Calculated properties

Compound	Symmetry	Theory	Remark	Result
hexagonal DyFe₂Co₃	P6₃mc, No. 186	r2SCAN	4f moments left out	largest site-resolved magnetic moment 3.21 μ_B; spontaneous magnetization 1.44 T; abs((N_↑ − N_↓)/(N_↑ + N_↓)) at E_F 74 %; E(lowest non-FM order) − E(FM) 222 meV per magnetic atom
monoclinic AgCdInSe₃	Cm, No. 8	r²SCAN+rVV10	-	In 5p orbital occupancy per atom 1.6; Se 4p orbital occupancy per atom 4.8; occupied Se 4p band center relative to the valence band maximum -2.90 eV